Calculated properties

Zr6RuTe2 (P-62m) | r²SCAN | cell volume: 195.2 Å³ | number of atoms in the cell: 9 | volume per atom: 21.69 Å³
L12 TaCo3 | LDA | cell volume: 45.10 Å³ | number of atoms in the cell: 4
ReMnGe2 (No. 146) | r²SCAN | cell volume (hexagonal axes, 48 atoms): 702.7 Å³
Na4Tl2CSe (No. 166) | GGA-PBE | cell volume (hexagonal axes): 615.7 Å³ | number of formula units Z: 3
Sc5In4Tl (P4/mmm) | r²SCAN | cell volume: 224.9 Å³ | number of formula units Z: 1
Mn2HfSe4 (P2/m) | r2SCAN+rVV10 | cell volume (7 atoms): 152.8 Å³
CuHg2BS4 (No. 121) | r2SCANh | cell volume (16 atoms): 310.7 Å³
CaSnF6 (No. 225) | PET-MAD-S 1.6 (machine-learned potential) | cell volume (Z = 4): 599.9 Å³
RbK2Cu3As2 (R-3m) | r2SCAN+D4 | cell volume (hexagonal axes): 590.7 Å³ | number of formula units Z: 3
Hf4Mo (No. 69) | r²SCAN | cell volume (Z = 4): 414.4 Å³
WNb2Mo3Co7 (R3m) | GGA-PBE (remark: doubtful) | cell volume (hexagonal axes): 508.9 Å³ | number of atoms in the cell: 39 | volume per atom: 13.05 Å³
β-MnTe2O5 | r2SCAN+U | cell volume: 497.0 Å³ | number of formula units Z: 4
Ca2SnO4 (No. 55) | GGA-PBEsol | cell volume (14 atoms): 180.7 Å³
Hf2VC3 (No. 139) | PET-OMAD-S (machine-learned potential) | cell volume (12 atoms): 134.0 Å³ | volume per atom: 11.16 Å³
CdAlSiAs3 (No. 4) | HSEsol | cell volume (Z = 4): 553.0 Å³
LiI·H2O (No. 51) | r2SCAN+rVV10 | cell volume: 152.0 Å³ | number of formula units Z: 2